NbN in Fm-3m; r2SCAN; square root of the Fermi-surface average of v_F²: 9.53 10⁵ m/s; a-axis plasma frequency: 9.72 eV; b-axis plasma frequency: 9.72 eV; ħω_p,c: 9.72 eV
YB₄ (yttrium tetraboride) in #127; r2SCAN; square root of the Fermi-surface average of v_F²: 6.63 10⁵ m/s; a-axis plasma frequency: 2.92 eV; b-axis plasma frequency: 2.92 eV; ħω_p,c: 4.04 eV
Ti₃Ru₄Si in #166; r2SCAN; square root of the Fermi-surface average of v_F²: 2.14 10⁵ m/s; a-axis plasma frequency: 0.63 eV; b-axis plasma frequency: 0.63 eV; ħω_p,c: 0.59 eV
PaTcGe in #62; r2SCAN; square root of the Fermi-surface average of v_F²: 2.59 10⁵ m/s
FeB-type manganese monoboride in #62; r2SCAN; square root of the Fermi-surface average of v_F²: 3.58 10⁵ m/s; a-axis plasma frequency: 2.77 eV; b-axis plasma frequency: 2.76 eV; ħω_p,c: 2.77 eV
ZrTi₃ in #59; r2SCAN; square root of the Fermi-surface average of v_F²: 2.90 10⁵ m/s; a-axis plasma frequency: 3.21 eV; b-axis plasma frequency: 3.32 eV; ħω_p,c: 3.27 eV
Cu₂Te (copper(I) telluride) in #12; r2SCAN; square root of the Fermi-surface average of v_F²: 5.77 10⁵ m/s; a-axis plasma frequency: 3.13 eV; b-axis plasma frequency: 4.21 eV; ħω_p,c: 1.68 eV
Zr₄Rh₂N in #227; r2SCAN; square root of the Fermi-surface average of v_F²: 1.55 10⁵ m/s; a-axis plasma frequency: 1.95 eV; b-axis plasma frequency: 1.95 eV; ħω_p,c: 1.95 eV